Computed values

According to DFT (r2SCAN), Pb2CdS3 in I4/mmm, no. 139 has a unit cell volume of 299.5 Å³ and a number of formula units Z of 2.

At the DFT (r2SCAN) level, Ca2ZnN2 in I4/mmm, no. 139 shows a unit cell volume (10 atoms) of 160.7 Å³ and a volume per atom of 16.07 Å³.

According to DFT (r2SCAN), ZrPt in Cmcm has a unit cell volume of 153.1 Å³ and a number of formula units Z of 4.

According to PET-MAD-S 1.6 (machine-learned potential), Mg2CuGaSe4 in Fmm2, no. 42 has a unit cell volume of 769.5 Å³, a number of atoms in the cell of 32 and a volume per atom of 24.05 Å³.

According to RPBE, CsCl-type LuIr has a unit cell volume (Z = 1) of 38.86 Å³ and a volume per atom of 19.43 Å³.

According to SG4, ZrPdLi in Fmm2 has a unit cell volume (Z = 4) of 199.6 Å³ and a volume per atom of 16.64 Å³.

According to SCAN, NbN (niobium(III) nitride) in Fm-3m, no. 225 has a unit cell volume of 85.13 Å³ and a number of atoms in the cell of 8.

According to DFT (LDA), nitrate of potash phase IV has a unit cell volume (Z = 4) of 277.2 Å³ and a volume per atom of 13.86 Å³.

At the MACE-MPA-0 (machine-learned potential) level, Zr2S3Se in Imm2 shows a unit cell volume of 602.6 Å³, a number of formula units Z of 4 and a volume per atom of 25.11 Å³.

According to DFT (PBEsol), Ag3AsS4 (silver tetrathioarsenate) in Pmn2_1, no. 31 has a unit cell volume (16 atoms) of 347.8 Å³.

At the optB86b-vdW level, A7 P in R-3m shows a unit cell volume (hexagonal axes, 6 atoms) of 96.30 Å³.

At the PET-MAD-S 1.6 (machine-learned potential) level, In2PBi in P3m1, no. 156 shows a unit cell volume of 378.6 Å³ and a number of formula units Z of 3.